{"formula": "TiAuIn2", "sg": "P4/mmm", "xc": "DFT-r2SCAN", "remark": "metallic, and in good metals electrons carry most of the heat", "carrier thermal conductivity at 300 K according to the Wiedemann–Franz law [W m-1 K-1]": 31, "K/μ": 2.32, "longitudinal speed of sound [km s⁻¹]": 3.86, "vt [km s⁻¹]": 2.02, "mean sound velocity vm [km s⁻¹]": 2.26, "Debye temp. [K]": 251, "minimum lattice thermal conductivity [W m-1 K-1]": 0.61}
{"formula": "Zr2TiN3", "sg": "Immm", "xc": "DFT-r2SCAN", "remark": "metallic, and in good metals electrons carry most of the heat", "carrier thermal conductivity LσT at 300 K calculated with PBEsol [W m-1 K-1]": 41, "K/μ": 1.64, "longitudinal speed of sound [km s⁻¹]": 8.47, "vt [km s⁻¹]": 4.91, "mean sound velocity vm [km s⁻¹]": 5.45, "Debye temp. [K]": 723, "minimum lattice thermal conductivity [W m-1 K-1]": 2.0}
{"formula": "tetragonal Ge2RhRuSr2", "sg": "No. 115", "xc": "DFT-r2SCAN", "remark": "metallic, and in good metals electrons carry most of the heat", "carrier thermal conductivity LσT at 300 K calculated with PBEsol [W m-1 K-1]": 17, "K/μ": 1.32, "longitudinal speed of sound [km s⁻¹]": 3.85, "vt [km s⁻¹]": 2.36, "mean sound velocity vm [km s⁻¹]": 2.60, "Debye temp. [K]": 272, "minimum lattice thermal conductivity [W m-1 K-1]": 0.59}
{"formula": "tetragonal AlPdTa", "sg": "No. 107", "xc": "DFT-r2SCAN", "remark": "metallic, and in good metals electrons carry most of the heat", "carrier thermal conductivity at 300 K according to the Wiedemann–Franz law [W m-1 K-1]": 49, "K/μ": 2.16, "longitudinal speed of sound [km s⁻¹]": 5.22, "vt [km s⁻¹]": 2.79, "mean sound velocity vm [km s⁻¹]": 3.12, "Debye temp. [K]": 373, "minimum lattice thermal conductivity [W m-1 K-1]": 0.97}
{"formula": "MgIr2Sn2", "sg": "Pmmn", "xc": "DFT-r2SCAN", "remark": "metallic, and in good metals electrons carry most of the heat", "carrier thermal conductivity LσT at 300 K calculated with PBEsol [W m-1 K-1]": 30, "K/μ": 2.43, "longitudinal speed of sound [km s⁻¹]": 4.36, "vt [km s⁻¹]": 2.25, "mean sound velocity vm [km s⁻¹]": 2.52, "Debye temp. [K]": 282, "minimum lattice thermal conductivity [W m-1 K-1]": 0.70}